Computed values

With r2SCAN+rVV10, we obtain for Br3 Cl3 Zr2 (P-62m) an absolute value of the nuclear quadrupole coupling constant of bromine of 82.4 MHz, a position of the highest-frequency peak in the bromine NQR spectrum of 43.1 MHz, a main component V_zz of the EFG tensor at Cl of -3.74 ×10²¹ V/m², a quadrupole asymmetry parameter for chlorine of 0.46, an absolute value of the nuclear quadrupole coupling constant of chlorine of 7.38 MHz and a position of the highest-frequency peak in the chlorine NQR spectrum of 3.82 MHz.
With r2SCAN+U+rVV10, we obtain for Br9 Mn2 Na1 Rb3 (P-3m1) an absolute value of the nuclear quadrupole coupling constant of manganese of 4.48 MHz and a position of the highest-frequency peak in the manganese NQR spectrum of 1.34 MHz.
With r2SCAN, we obtain for Nb2 Sb1 Zr1 (Cmcm) an absolute value of the nuclear quadrupole coupling constant of antimony of 21.9 MHz and a position of the highest-frequency peak in the antimony NQR spectrum of 6.39 MHz.
Calculations on NdMnSbO (P4/nmm) with r2SCAN yield an absolute value of the nuclear quadrupole coupling constant of antimony of 46.8 MHz, a position of the highest-frequency peak in the antimony NQR spectrum of 14.0 MHz, a main component V_zz of the EFG tensor at O of 0.053 ×10²¹ V/m², a quadrupole asymmetry parameter for oxygen of 0.00, an absolute value of the nuclear quadrupole coupling constant of oxygen of 0.033 MHz and a position of the highest-frequency peak in the oxygen NQR spectrum of 0.010 MHz.
Calculations on Br6 Cs1 Sr1 V1 (P312) with r2SCAN+U+rVV10 yield an absolute value of the nuclear quadrupole coupling constant of strontium of 24.8 MHz, a position of the highest-frequency peak in the strontium NQR spectrum of 4.13 MHz, a main component V_zz of the EFG tensor at V of 7.06 ×10²¹ V/m², a quadrupole asymmetry parameter for vanadium of 0.00, an absolute value of the nuclear quadrupole coupling constant of vanadium of 8.87 MHz and a position of the highest-frequency peak in the vanadium NQR spectrum of 1.90 MHz.
With r2SCAN, we obtain for As3 Hf1 O12 Ta1 (R3c) an absolute value of the nuclear quadrupole coupling constant of tantalum of 34.4 MHz, a position of the highest-frequency peak in the tantalum NQR spectrum of 7.38 MHz, a main component V_zz of the EFG tensor at As of -5.44 ×10²¹ V/m², a quadrupole asymmetry parameter for arsenic of 0.46, an absolute value of the nuclear quadrupole coupling constant of arsenic of 40.9 MHz and a position of the highest-frequency peak in the arsenic NQR spectrum of 21.2 MHz.
Calculations on Cu1 Sc1 Sn2 (Cmcm) with r2SCAN yield an absolute value of the nuclear quadrupole coupling constant of copper of 9.64 MHz and a position of the highest-frequency peak in the copper NQR spectrum of 4.82 MHz.
Calculations on As3 Ge3 Sc10 (P-62m) with r2SCAN yield an absolute value of the nuclear quadrupole coupling constant of arsenic of 46.2 MHz and a position of the highest-frequency peak in the arsenic NQR spectrum of 23.2 MHz.
Calculations on Ca2 Mn1 Nb1 O6 (P2_1/m) with r2SCAN+U yield an absolute value of the nuclear quadrupole coupling constant of niobium of 68.3 MHz and a position of the highest-frequency peak in the niobium NQR spectrum of 11.3 MHz.
Calculations on Be1 Cu2 S4 Si1 (I-42m) with r2SCAN yield an absolute value of the nuclear quadrupole coupling constant of beryllium of 0.189 MHz, a position of the highest-frequency peak in the beryllium NQR spectrum of 0.094 MHz, a main component V_zz of the EFG tensor at Si of 0.93 ×10²¹ V/m², a quadrupole asymmetry parameter for silicon of 0.00, a main component V_zz of the EFG tensor at S of 10.8 ×10²¹ V/m² and a quadrupole asymmetry parameter for sulfur of 0.54.
Calculations on Cs2 Ni1 O2 (I4/mmm) with r2SCAN+U+rVV10 yield an absolute value of the nuclear quadrupole coupling constant of nickel of 0.976 MHz, a position of the highest-frequency peak in the nickel NQR spectrum of 0.488 MHz, a main component V_zz of the EFG tensor at O of -0.32 ×10²¹ V/m², a quadrupole asymmetry parameter for oxygen of 0.04, an absolute value of the nuclear quadrupole coupling constant of oxygen of 0.200 MHz and a position of the highest-frequency peak in the oxygen NQR spectrum of 0.060 MHz.
With r2SCAN+rVV10, we obtain for C18H20N2O4S2 (P-1) an absolute value of the nuclear quadrupole coupling constant of sulfur of 2.56 MHz and a position of the highest-frequency peak in the sulfur NQR spectrum of 1.28 MHz.